Simulation summary

Task: estimate the r²SCAN+rVV10 result for the (11-22) face of hcp Zr.
Answer: E_surf 2.09 J/m^2
Measurements on Zr (α (hcp), P63/mmc) find a mean surface energy of 1.9 J/m².